compound  symmetry  system  method  ⟨δ⟩ relative to CaSnO3 or SnO2 [mm/s]
Sn4SbTe2S  P2/m  119Sn Mössbauer spectrum  r²SCAN+rVV10  3.23